Computed values

| Compound | Space group | Method | Conventional cell volume (hexagonal axes) [Å³] | Number of atoms in the cell | Volume per atom [Å³] |
|---|---|---|---|---|---|
| Cd6S2Se5Zn | R3m | PET-OMAD-S (machine-learned potential) | 1104 | 42 | 26.29 |